Computed values

Formula  Space group  Functional  Remark  Bulk over shear modulus  Longitudinal sound speed [km/s]  Transverse sound speed [km/s]  Mean sound speed [km/s]  Debye temperature [K]  Minimum lattice thermal conductivity [W/(m K)]
Ag3PO4 (silver orthophosphate)  R3c, rhombohedral  r2SCAN  -  6.64  3.93  1.39  1.58  197  0.65
Li6Ge2O7  P21/c, monoclinic  r2SCAN  -  1.86  6.53  3.66  4.07  562  1.7
SrIr2InSn  P4/nmm  r2SCAN  metallic, and in good metals electrons carry most of the heat  3.06  3.90  1.86  2.09  222  0.54
Fe5YB2  Immm, orthorhombic  r2SCAN  metallic, and in good metals electrons carry most of the heat  1.65  6.67  3.86  4.29  561  1.5
YPd2Ga  Pnma  r2SCAN  metallic, and in good metals electrons carry most of the heat  3.43  4.41  2.02  2.28  258  0.68
Bi2Zr2Hf3  C2/m, monoclinic  r2SCAN  metallic, and in good metals electrons carry most of the heat  2.20  3.80  2.02  2.26  234  0.53
In4Au  Ccce, orthorhombic  r2SCAN  metallic, and in good metals electrons carry most of the heat  4.28  2.78  1.17  1.33  135  0.33
Rb2NiAs2  Cmcm  r2SCAN+rVV10  -  1.87  3.08  1.72  1.92  187  0.39
NiAgYF6  P-31c, trigonal  r2SCAN+U  -  3.48  3.84  1.75  1.97  239  0.68
ZrHf3O8  I-42m, tetragonal  r2SCAN  -  3.12  5.47  2.59  2.92  389  1.2
spinel SnInCuS4  Imma, orthorhombic  r2SCAN  -  2.21  5.09  2.71  3.02  327  0.77
Bi6PtBa2  P-3m1, trigonal  r2SCAN+rVV10  metallic, and in good metals electrons carry most of the heat  6.65  2.41  0.85  0.97  91  0.23
ZnPd4Y2Ge3  P-4m2, tetragonal  r2SCAN  metallic, and in good metals electrons carry most of the heat  3.73  4.58  2.04  2.30  260  0.70
Ga5CuPtBa  Imm2, orthorhombic  r2SCAN  metallic, and in good metals electrons carry most of the heat  1.81  3.90  2.20  2.45  272  0.64
CaAu7Zn5  Imm2  r2SCAN  metallic, and in good metals electrons carry most of the heat  5.99  3.24  1.20  1.36  157  0.47
Mg3Cr3O8  R-3m  r2SCAN+U  metallic, and in good metals electrons carry most of the heat  2.18  8.38  4.47  4.99  682  2.0
MnZn2SbO6  P1, triclinic  r2SCAN+U  -  2.30  6.69  3.51  3.92  530  1.6
Pt2CoSc4  R-3m, rhombohedral  r2SCAN  metallic, and in good metals electrons carry most of the heat  2.29  4.72  2.48  2.77  310  0.76
AuAg4La  F-43m, cubic  r2SCAN  metallic, and in good metals electrons carry most of the heat  4.08  3.43  1.48  1.67  182  0.48
Pd3Y7  P63mc, hexagonal  r2SCAN  metallic, and in good metals electrons carry most of the heat  3.06  3.80  1.81  2.04  202  0.46
Zn3PtPd2  P4/mmm, tetragonal  r2SCAN  metallic, and in good metals electrons carry most of the heat  2.58  4.68  2.37  2.65  328  0.90
Rh2TiHf  P4/mmm, tetragonal  r2SCAN  metallic, and in good metals electrons carry most of the heat  3.75  4.88  2.17  2.44  290  0.81
Al4PdTi3  P4/mmm, tetragonal  r2SCAN  metallic, and in good metals electrons carry most of the heat  1.82  6.89  3.88  4.31  514  1.3
MnAu3  I4/mmm  r2SCAN  metallic, and in good metals electrons carry most of the heat  4.58  3.38  1.39  1.57  182  0.52